{"formula": "Rb3Fe2O3(PO4)", "sg": "Cm", "xc": "DFT-PBE", "unit-cell volume (26 atoms) [Å³]": 475.3, "volume per atom [Å³]": 18.28}
{"formula": "Mg2PtCd", "sg": "P6_3/mmc", "xc": "DFT (LDA)", "unit-cell volume (Z = 2) [Å³]": 148.0, "volume per atom [Å³]": 18.50}
{"formula": "MoPd3", "sg": "R-3m", "xc": "HSEsol", "unit-cell volume (hexagonal axes, Z = 3) [Å³]": 173.7, "volume per atom [Å³]": 14.47}
{"formula": "epsilon-Ti2N", "sg": "P42/mnm", "xc": "DFT-HSE06", "unit-cell volume [Å³]": 72.39, "number of formula units Z": 2, "volume per atom [Å³]": 12.07}
{"formula": "CoFeO3", "sg": "R3c", "xc": "r2SCANh", "unit-cell volume (hexagonal axes) [Å³]": 275.7, "number of atoms in the cell": 30}
{"formula": "Mn", "sg": "Im-3m", "xc": "OFR2", "unit-cell volume (2 atoms) [Å³]": 21.86}
{"formula": "Fe2InGa3Se8", "sg": "C2", "xc": "PET-OMat-S (machine-learned potential)", "unit-cell volume (28 atoms) [Å³]": 721.0}
{"formula": "KNa(IO3)2", "sg": "Pc", "xc": "DFT-r2SCAN", "unit-cell volume [Å³]": 340.6, "number of formula units Z": 2, "volume per atom [Å³]": 17.03}
{"formula": "AgIn3P2Te2", "sg": "P-4m2", "xc": "DFT-r2SCAN", "unit-cell volume [Å³]": 237.0, "number of formula units Z": 1}
{"formula": "SrPd2In", "sg": "R-3m", "xc": "MACE-MPA-0 (machine-learned potential)", "unit-cell volume (hexagonal axes, Z = 3) [Å³]": 294.6, "volume per atom [Å³]": 24.55}
{"formula": "Ba2SO", "sg": "P4/mmm", "xc": "r2SCAN+rVV10", "unit-cell volume (Z = 1) [Å³]": 110.3, "volume per atom [Å³]": 27.58}
{"formula": "Li2GeF6", "sg": "R3", "xc": "DFT-PBEsol", "unit-cell volume (hexagonal axes) [Å³]": 292.9, "number of atoms in the cell": 27}